Simulation summary

formula & symmetry & functional & result \\
\hline
SrCo2Ge2 & I4/mmm, no. 139 & BEEF-vdW & volume of the unit cell (Z = 2) 179.5 Å³; volume per atom 17.95 Å³ \\
PtNiCu4Ga4 & P4mm, no. 99 & PW91 & unit-cell volume (10 atoms) 137.7 Å³; volume per atom 13.77 Å³ \\
CdGaSbTe & R3m, no. 160 & B3PW91 & cell volume (hexagonal axes, Z = 3) 385.5 Å³ \\
TaNbSi2N6 & Cm, no. 8 & r2SCAN meta-GGA & unit cell volume 216.2 Å³; number of formula units Z 2 \\